{"formula": "Ti6ZnIn", "sg": "Pm-3", "xc": "DFT (r2SCAN)", "net moment per formula unit [μB]": 0.00}
{"formula": "Dy4Ni3Ge", "sg": "Pmm2, orthorhombic", "xc": "r2SCAN+rVV10", "remark": "4f moments left out", "net magnetic moment [μB per formula unit]": 0.00}
{"formula": "Fr2MoOCl5", "sg": "I4mm, tetragonal", "xc": "hybrid DFT (HSE06)", "remark": "other calculations of this phase find no net moment", "magnetic moment per formula unit [μB]": 1.00}
{"formula": "MnPt5Ge", "sg": "P4/mmm, tetragonal", "xc": "DFT (r2SCAN)", "M_tot per f.u. [μB]": 4.38}